Calculated properties

Task: estimate the r2SCAN with hybrid band edges result for a GaN channel with an a-Y0.7Lu0.3O1.5 dielectric (remark: a learned potential made the glass).
Answer: VBM of GaN relative to Y0.7Lu0.3O1.5 1.10 eV

Q: What does r2SCAN with HSE06 band edges give for the a-ZrO2/Ti3Tl interface (remark: a learned potential made the glass; doubtful)?
A: The Φ_Bp is 4.13 eV.

Q: What does r2SCAN with hybrid band edges give for a 4H-SiC channel with an a-Ge0.6Al0.4O1.8 dielectric (remark: a learned potential made the glass)?
A: The VBM of 4H-SiC relative to Ge0.6Al0.4O1.8 is 3.322 eV.

Task: estimate the r2SCAN with hybrid band edges result for amorphous Y0.9In0.1O1.5 on 4H-SiC (remark: a learned potential made the glass).
Answer: VBM of 4H-SiC relative to Y0.9In0.1O1.5 2.07 eV

Q: What does r2SCAN with HSE06 band edges give for the a-ZrO2/Mn3Hf interface (remark: a learned potential made the glass; doubtful)?
A: The Φ_Bp is 4.072 eV.

Task: estimate the r2SCAN with hybrid band edges result for a GaN channel with an a-La0.7Si0.3ON0.43 dielectric (remark: a learned potential made the glass).
Answer: VBM of GaN relative to La0.7Si0.3ON0.43 -0.771 eV

Task: estimate the r2SCAN with HSE06 band edges result for the a-Al2O3/CaPt interface (remark: a learned potential made the glass; doubtful).
Answer: Φ_Bp 4.96 eV

Task: estimate the r2SCAN with HSE06 band edges result for Ti3Ni on amorphous HfO2 (remark: a learned potential made the glass; doubtful).
Answer: Φ_Bp 4.31 eV

Q: What does r2SCAN with HSE06 band edges give for W on InGaAs2 (110) (remark: this method failed a lab check: a barrier's change between two contacts on one III–V crystal; this method failed a lab check: a barrier's change between two nitrides or other such compounds on Si or Ge)?
A: The Φ_Bp is 0.79 eV.

Q: What does r2SCAN with HSE06 band edges give for AlCr on amorphous Al2O3 (remark: a learned potential made the glass; doubtful)?
A: The Φ_Bp is 4.70 eV.

Task: estimate the r2SCAN with hybrid band edges result for a 4H-SiC channel with an a-Ca0.6La0.4O1.2 dielectric (remark: a learned potential made the glass).
Answer: VBM of 4H-SiC relative to Ca0.6La0.4O1.2 2.083 eV

Task: estimate the r2SCAN with HSE06 band edges result for the a-Al2O3/crystalline MgMo interface, interfacial oxygen 2 nm⁻² (remark: a learned potential made the glass; doubtful).
Answer: Φ_Bp 4.744 eV

Q: What does r2SCAN with hybrid band edges give for amorphous P0.7Al0.3O1.89N0.21 on GaN (remark: a learned potential made the glass)?
A: The VBM of GaN relative to P0.7Al0.3O1.89N0.21 is 1.179 eV.

Task: estimate the r2SCAN with HSE06 band edges result for the a-Al2O3/NbY interface (remark: a learned potential made the glass; doubtful).
Answer: Φ_Bp 5.025 eV

Q: What does r2SCAN with hybrid band edges give for a GaN channel with an a-Dy0.9Al0.1O0.91N0.39 dielectric (remark: a learned potential made the glass; 4f levels left out)?
A: The VBM of GaN relative to Dy0.9Al0.1O0.91N0.39 is -0.464 eV.

Task: estimate the r2SCAN with HSE06 band edges result for crystalline Pt on amorphous HfSiO4 with 7 O/nm² between them (remark: a learned potential made the glass; doubtful).
Answer: Φ_Bp 1.934 eV

Task: estimate the r2SCAN with HSE06 band edges result for the a-Al2O3/MoSr interface (remark: a learned potential made the glass; doubtful).
Answer: Φ_Bp 5.063 eV

Q: What does r2SCAN with hybrid band edges give for a GaN channel with an a-Be0.5Lu0.5O1.07N0.12 dielectric (remark: a learned potential made the glass)?
A: The VBM of GaN relative to Be0.5Lu0.5O1.07N0.12 is 0.407 eV.

Task: estimate the r2SCAN with HSE06 band edges result for the a-HfO2/crystalline TaVN2 interface, interfacial oxygen 7 nm⁻² (remark: a learned potential made the glass; doubtful).
Answer: Φ_Bp 2.945 eV

Task: estimate the r2SCAN with HSE06 band edges result for the a-Al2O3/crystalline Pt3Mo interface, interfacial oxygen 7 nm⁻² (remark: a learned potential made the glass; doubtful).
Answer: Φ_Bp 2.229 eV

Q: What does r2SCAN with HSE06 band edges give for HfZr on amorphous Al2O3 (remark: a learned potential made the glass; doubtful)?
A: The Φ_Bp is 4.675 eV.

Q: What does r2SCAN with HSE06 band edges give for Cr3Ir on amorphous Al2O3 (remark: a learned potential made the glass; doubtful)?
A: The Φ_Bp is 4.02 eV.

Q: What does r2SCAN with HSE06 band edges give for crystalline W3Os on amorphous ZrO2 (remark: a learned potential made the glass; doubtful)?
A: The Φ_Bp is 3.67 eV.

Task: estimate the r2SCAN with HSE06 band edges result for the a-ZrO2/crystalline IrPd interface, interfacial oxygen 2 nm⁻² (remark: a learned potential made the glass; doubtful).
Answer: Φ_Bp 2.594 eV

Task: estimate the r2SCAN with HSE06 band edges result for crystalline Ta3AlN4 on amorphous HfO2 with 4.5 O/nm² between them (remark: a learned potential made the glass; doubtful).
Answer: Φ_Bp 3.565 eV

Q: What does r2SCAN with HSE06 band edges give for largely disordered BaRe on amorphous HfO2 with 4.5 O/nm² between them (remark: a learned potential made the glass; doubtful)?
A: The Φ_Bp is 4.518 eV.

Task: estimate the r2SCAN with HSE06 band edges result for the a-ZrO2/crystalline MoW interface, interfacial oxygen 2 nm⁻² (remark: a learned potential made the glass; doubtful).
Answer: Φ_Bp 3.785 eV

Task: estimate the r2SCAN with HSE06 band edges result for largely disordered RuSc on amorphous ZrO2 with 4.5 O/nm² between them (remark: a learned potential made the glass; doubtful).
Answer: Φ_Bp 4.268 eV

Q: What does r2SCAN+rVV10 with HSE06 band edges give for monolayer BiOBr on Pd(111) (remark: this method failed a lab check: a barrier's change between two contacts, against spectra)?
A: The Φ_Bp is 3.30 eV.